Calculated properties

[DFT-r2SCAN] tetragonal ordered ScMg₀.₂Zn₀.₈ in #123: elastic modulus c11 = 109 GPa, elastic modulus c12 = 52.4 GPa, elastic modulus c13 = 62.0 GPa, elastic modulus c33 = 78.9 GPa, elastic modulus c44 = 71.1 GPa, elastic modulus c66 = 58.8 GPa
[r2SCAN+rVV10] Ag2CuSnSe3S in Cm: elastic modulus c44 = 19.8 GPa, elastic modulus c55 = 21.2 GPa, elastic modulus c66 = 6.8 GPa, elastic modulus c15 = -0.2 GPa, elastic modulus c25 = -0.2 GPa, elastic modulus c35 = -0.8 GPa
[DFT-r2SCAN] hexagonal LuScO₃ in #185: elastic modulus c11 = 261 GPa, elastic modulus c12 = 134 GPa, elastic modulus c13 = 110 GPa, elastic modulus c33 = 287 GPa, elastic modulus c44 = 87.3 GPa
[r2SCAN+U] Mg2NiIrO6 in P21/c: elastic modulus c11 = 247 GPa, elastic modulus c12 = 113 GPa, elastic modulus c13 = 103 GPa, elastic modulus c22 = 339 GPa, elastic modulus c23 = 117 GPa, elastic modulus c33 = 233 GPa
[r2SCAN+U] monoclinic MgV₄O₈ in #6: elastic modulus c44 = 80.7 GPa, elastic modulus c55 = 54.1 GPa, elastic modulus c66 = 71.4 GPa, elastic modulus c15 = 29.3 GPa, elastic modulus c25 = 27.2 GPa, elastic modulus c35 = 56.2 GPa
[DFT-r2SCAN] monoclinic Sr₃IrSn₃ in #12: elastic modulus c46 = 5.8 GPa
[DFT-r2SCAN] orthorhombic TiV₂Ga₃ in #65: elastic modulus c44 = 120 GPa, elastic modulus c55 = 112 GPa, elastic modulus c66 = 92.4 GPa
[DFT-r2SCAN] Ca2Ir4CuGe3 in P-4m2: elastic modulus c11 = 214 GPa, elastic modulus c12 = 101 GPa, elastic modulus c13 = 131 GPa, elastic modulus c33 = 221 GPa, elastic modulus c44 = 46.4 GPa, elastic modulus c66 = 64.6 GPa
[DFT-r2SCAN] orthorhombic CrRuAs₂ in #31: elastic modulus c11 = 197 GPa, elastic modulus c12 = 101 GPa, elastic modulus c13 = 91.8 GPa, elastic modulus c22 = 267 GPa, elastic modulus c23 = 97.1 GPa, elastic modulus c33 = 224 GPa
[r2SCAN+rVV10] monoclinic YBi₃S₆ in #11: elastic modulus c11 = 84.8 GPa, elastic modulus c12 = 34.8 GPa, elastic modulus c13 = 35.1 GPa, elastic modulus c22 = 105 GPa, elastic modulus c23 = 25.8 GPa, elastic modulus c33 = 59.8 GPa
[DFT-r2SCAN] gamma-MnP₄: elastic modulus c44 = 97.7 GPa, elastic modulus c55 = 113 GPa, elastic modulus c66 = 172 GPa, elastic modulus c15 = -18.3 GPa, elastic modulus c25 = 15.9 GPa, elastic modulus c35 = -17.7 GPa
[DFT-r2SCAN] Fe2HfAl in Fm-3m: elastic modulus c11 = 181 GPa, elastic modulus c12 = 92.2 GPa, elastic modulus c44 = 63.4 GPa
[DFT-r2SCAN] triclinic ordered NiGe₀.₁₂₅Si₀.₈₇₅ in #2: elastic modulus c11 = 321 GPa, elastic modulus c12 = 44.1 GPa, elastic modulus c13 = 157 GPa, elastic modulus c22 = 325 GPa, elastic modulus c23 = 161 GPa, elastic modulus c33 = 229 GPa
[DFT-r2SCAN] alpha-BaCr₂O₇: elastic modulus c11 = 51.5 GPa, elastic modulus c12 = 24.0 GPa, elastic modulus c13 = 22.7 GPa, elastic modulus c22 = 53.2 GPa, elastic modulus c23 = 18.7 GPa, elastic modulus c33 = 34.6 GPa
[r2SCAN+U] triclinic MnFe(BO₃)₂ in #2: elastic modulus c11 = 437 GPa, elastic modulus c12 = 136 GPa, elastic modulus c13 = 111 GPa, elastic modulus c22 = 323 GPa, elastic modulus c23 = 93.2 GPa, elastic modulus c33 = 234 GPa
[DFT-r2SCAN] Ti2CoGa2 in I41/amd: elastic modulus c11 = 246 GPa, elastic modulus c12 = 82.7 GPa, elastic modulus c13 = 87.7 GPa, elastic modulus c33 = 255 GPa, elastic modulus c44 = 81.6 GPa, elastic modulus c66 = 68.1 GPa
[r2SCAN+U] monoclinic Sc₂CrF₈ in #12 (remark: elastically unstable): elastic modulus c11 = 195 GPa, elastic modulus c12 = 59.4 GPa, elastic modulus c13 = 83.5 GPa, elastic modulus c22 = 188 GPa, elastic modulus c23 = 38.1 GPa, elastic modulus c33 = 97.1 GPa
[r2SCAN+rVV10] orthorhombic Bi₂Se₂S in #62: elastic modulus c11 = 41.7 GPa, elastic modulus c12 = 23.8 GPa, elastic modulus c13 = 20.6 GPa, elastic modulus c22 = 82.6 GPa, elastic modulus c23 = 30.1 GPa, elastic modulus c33 = 66.8 GPa
[DFT-r2SCAN] orthorhombic W₆MoCr in #65: elastic modulus c44 = 170 GPa, elastic modulus c55 = 136 GPa, elastic modulus c66 = 139 GPa
[DFT-r2SCAN] hexagonal ErTc₂ in #194: elastic modulus c11 = 205 GPa, elastic modulus c12 = 193 GPa, elastic modulus c13 = 150 GPa, elastic modulus c33 = 249 GPa, elastic modulus c44 = 9.6 GPa
[r2SCAN+rVV10] monoclinic PbV₂O₆ in #12: elastic modulus c46 = -9.0 GPa
[DFT-r2SCAN] orthorhombic Sc₂AgGa₃ in #25: elastic modulus c11 = 120 GPa, elastic modulus c12 = 57.7 GPa, elastic modulus c13 = 55.4 GPa, elastic modulus c22 = 174 GPa, elastic modulus c23 = 67.9 GPa, elastic modulus c33 = 190 GPa
[DFT-r2SCAN] orthorhombic La₃RhAu in #63 (remark: elastically unstable): elastic modulus c44 = -11.9 GPa, elastic modulus c55 = 10.4 GPa, elastic modulus c66 = 23.0 GPa
[DFT-r2SCAN] rhombohedral MgPd₆Al₈ in #148: elastic modulus c15 = -5.4 GPa